Computed values

| formula | space group | functional | remark | Pugh ratio (K/G) | longitudinal wave velocity [km s⁻¹] | transverse acoustic velocity [km s⁻¹] | average elastic wave velocity v_m [km s⁻¹] | Debye temperature [K] | κ_L,min [W/m-K] |
|---|---|---|---|---|---|---|---|---|---|
| Rb₃TeF | Pm-3m | r²SCAN+rVV10 | - | 1.60 | 3.18 | 1.86 | 2.06 | 192 | 0.37 |
| La₄RuCd | F-43m | r2SCAN meta-GGA | metallic, and in good metals electrons carry most of the heat | 3.24 | 3.13 | 1.46 | 1.65 | 158 | 0.35 |